{"compound": "monoclinic titanium chloride (TiCl3)", "space_group": "C2/m, No. 12", "method": "HSE06", "calculated least direct gap [eV]": 2.66}
{"compound": "tetragonal intermetallic Mn3Al5", "space_group": "I4/mmm, No. 139", "method": "r2SCAN", "shear modulus [GPa]": 86.1, "Young's modulus [GPa]": 200, "Poisson ratio": 0.16, "density [g/cm³]": 4.42, "hydrostatic bulk modulus [GPa]": 98.4, "universal anisotropy index": 0.30}